First-principles data

Calculations on TbNdTl2Se4 [P2/m] with r²SCAN+rVV10 yield an electron density of states mass of 1.2 m_e, an effective density of conduction states at 300 K of 3.4e+19 per cm³, a distance to the next conduction band of 0.10 eV, a hole mass of 0.28 m_e, a hole density of states mass of 0.29 m_e and an effective density of valence states at 300 K of 4e+18 per cm³.

Calculations on dibarium silicide (Ba2Si) [Fm-3m] with r2SCAN yield an electron density of states mass of 2.2 m_e, an effective density of conduction states at 300 K of 8.4e+19 per cm³, a distance to the next conduction band of 1.08 eV, a hole mass of 0.83 m_e, a hole density of states mass of 2.5 m_e and an effective density of valence states at 300 K of 9.9e+19 per cm³.

Calculations on Mo2Ni2NaO10H3 [C2/m] with r²SCAN+U yield an electron density of states mass of 8.4 m_e, an effective density of conduction states at 300 K of 6.1e+20 per cm³, a distance to the next conduction band of its spin of 0.00 eV, a hole mass of 3.9 m_e, a hole density of states mass of 7.1 m_e and an effective density of valence states at 300 K of 4.8e+20 per cm³.

Calculations on HfInCsF6 [P312] with r2SCAN yield an electron density of states mass of 1.7 m_e, an effective density of conduction states at 300 K of 5.8e+19 per cm³, a distance to the next conduction band of 1.48 eV, a hole mass of 6.7 m_e, a hole density of states mass of 9.0 m_e and an effective density of valence states at 300 K of 6.8e+20 per cm³.

With r²SCAN+rVV10, we obtain for C9H7BrN2O4 [P21] an electron density of states mass of 13 m_e, an effective density of conduction states at 300 K of 1.1e+21 per cm³, a distance to the next conduction band of 0.00 eV, a hole mass of 4.2 m_e, a hole density of states mass of 4.3 m_e and an effective density of valence states at 300 K of 2.2e+20 per cm³.

Calculations on Sr2FeO4 [P21/c] with r²SCAN+U yield an electron density of states mass of 10 m_e, an effective density of conduction states at 300 K of 8.2e+20 per cm³, a distance to the next conduction band of its spin of 0.00 eV, a hole mass of 15 m_e, a hole density of states mass of 10 m_e and an effective density of valence states at 300 K of 8.3e+20 per cm³.

Calculations on Mn2SrO4 [Pmmn] with r²SCAN+U yield an electron density of states mass of 8.7 m_e, an effective density of conduction states at 300 K of 6.5e+20 per cm³, a distance to the next conduction band of its spin of 0.00 eV, a hole mass of 8.3 m_e, a hole density of states mass of 11 m_e and an effective density of valence states at 300 K of 8.7e+20 per cm³.

Calculations on Re2RaO8 [P-3m1] with r²SCAN+rVV10 yield an electron density of states mass of 2.7 m_e, an effective density of conduction states at 300 K of 1.1e+20 per cm³, a distance to the next conduction band of 0.00 eV, a hole mass of 5.7 m_e, a hole density of states mass of 20 m_e and an effective density of valence states at 300 K of 2.2e+21 per cm³.

Calculations on MnAgF6 [I4/mmm] with r²SCAN+U yield an electron density of states mass of 1.8 m_e, an effective density of conduction states at 300 K of 6.3e+19 per cm³, a distance to the next conduction band of its spin of 2.60 eV, a hole mass of 0.93 m_e, a hole density of states mass of 2.2 m_e and an effective density of valence states at 300 K of 8.2e+19 per cm³.

With r²SCAN+U+rVV10, we obtain for MnBiBr5 [C2/c] an electron density of states mass of 3.6 m_e, an effective density of conduction states at 300 K of 1.7e+20 per cm³, a distance to the next conduction band of its spin of 0.87 eV, a hole mass of 0.86 m_e, a hole density of states mass of 1.6 m_e and an effective density of valence states at 300 K of 5e+19 per cm³.

Calculations on CuCeBaS3 [Cmcm] with r²SCAN+rVV10 yield an electron density of states mass of 0.72 m_e, an effective density of conduction states at 300 K of 1.5e+19 per cm³, a distance to the next conduction band of its spin of 0.45 eV, a hole density of states mass of 30 m_e, an effective density of valence states at 300 K of 4.1e+21 per cm³ and a distance to the next valence band of its spin of 0.00 eV.

Calculations on CoSb3P6O24 [P1] with r²SCAN+U yield an electron density of states mass of 11 m_e, an effective density of conduction states at 300 K of 9.5e+20 per cm³, a distance to the next conduction band of its spin of 0.04 eV, a distance to the conduction bottom of the other spin of 1.48 eV, a hole mass of 21 m_e and a hole density of states mass of 7.4 m_e.

Calculations on TlCaTiCl6 [C2/c] with r²SCAN+U+rVV10 yield an electron density of states mass of 2.8 m_e, an effective density of conduction states at 300 K of 1.2e+20 per cm³, a distance to the next conduction band of its spin of 0.00 eV, a distance to the conduction bottom of the other spin of 0.62 eV, a hole mass of 6.7 m_e and a hole density of states mass of 5.8 m_e.

Calculations on Sr5Br8Cl2 [P4/n] with r²SCAN+rVV10 yield an electron density of states mass of 0.74 m_e, an effective density of conduction states at 300 K of 1.6e+19 per cm³, a distance to the next conduction band of 0.22 eV, a hole mass of 9.7 m_e, a hole density of states mass of 11 m_e and an effective density of valence states at 300 K of 8.6e+20 per cm³.

Calculations on LiSnPO5H [P-1] with r2SCAN yield an electron density of states mass of 1.1 m_e, an effective density of conduction states at 300 K of 2.8e+19 per cm³, a distance to the next conduction band of 1.69 eV, a hole mass of 4.0 m_e, a hole density of states mass of 7.3 m_e and an effective density of valence states at 300 K of 4.9e+20 per cm³.

Calculations on Bi2Sr2S5 [P-3m1] with r²SCAN+rVV10 yield an electron density of states mass of 0.74 m_e, an effective density of conduction states at 300 K of 1.6e+19 per cm³, a distance to the next conduction band of 0.08 eV, a hole mass of 1.3 m_e, a hole density of states mass of 1.5 m_e and an effective density of valence states at 300 K of 4.7e+19 per cm³.

Calculations on C8H10ClN3O [P-1] with r²SCAN+rVV10 yield an electron density of states mass of 6.2 m_e, an effective density of conduction states at 300 K of 3.9e+20 per cm³, a distance to the next conduction band of 0.20 eV, a hole mass of 14 m_e, a hole density of states mass of 12 m_e and an effective density of valence states at 300 K of 1.1e+21 per cm³.

With r2SCAN, we obtain for Ga3Rb [I-4m2] an electron density of states mass of 1.5 m_e, an effective density of conduction states at 300 K of 4.6e+19 per cm³, a distance to the next conduction band of 0.34 eV, a hole mass of 0.24 m_e, a hole density of states mass of 2.0 m_e and an effective density of valence states at 300 K of 7.2e+19 per cm³.

Calculations on Bi2Na8Se [Immm] with r²SCAN+rVV10 yield an electron density of states mass of 0.080 m_e, an effective density of conduction states at 300 K of 5.7e+17 per cm³, a distance to the next conduction band of 1.71 eV, a hole mass of 0.58 m_e, a hole density of states mass of 1.2 m_e and an effective density of valence states at 300 K of 3.3e+19 per cm³.

With r²SCAN+U, we obtain for CaV2P2O8 [C2/c] an electron density of states mass of 1.2 m_e, an effective density of conduction states at 300 K of 3.4e+19 per cm³, a distance to the next conduction band of its spin of 0.00 eV, a distance to the conduction bottom of the other spin of 0.51 eV, a hole density of states mass of 20 m_e and an effective density of valence states at 300 K of 2.2e+21 per cm³.

Calculations on Mg2ScO5B [Pbam] with r2SCAN yield an electron density of states mass of 2.7 m_e, an effective density of conduction states at 300 K of 1.1e+20 per cm³, a distance to the next conduction band of 0.00 eV, a hole mass of 3.3 m_e, a hole density of states mass of 6.0 m_e and an effective density of valence states at 300 K of 3.6e+20 per cm³.

With r2SCAN, we obtain for Ga3O7As [R3m] an electron density of states mass of 0.30 m_e, an effective density of conduction states at 300 K of 4.2e+18 per cm³, a distance to the next conduction band of 3.49 eV, a hole mass of 5.6 m_e, a hole density of states mass of 12 m_e and an effective density of valence states at 300 K of 9.9e+20 per cm³.

With r²SCAN+U, we obtain for langasite-type NbFe3Ba3Si2O14 an electron density of states mass of 8.9 m_e, an effective density of conduction states at 300 K of 6.6e+20 per cm³, a distance to the next conduction band of its spin of 0.00 eV, a distance to the conduction bottom of the other spin of 0.11 eV, a hole mass of 5.6 m_e and a hole density of states mass of 2.9 m_e.

With r2SCAN, we obtain for NbPaBaO6 [P-31c] an electron density of states mass of 14 m_e, an effective density of conduction states at 300 K of 1.4e+21 per cm³, a distance to the next conduction band of 0.00 eV, a hole mass of 2.6 m_e, a hole density of states mass of 5.0 m_e and an effective density of valence states at 300 K of 2.8e+20 per cm³.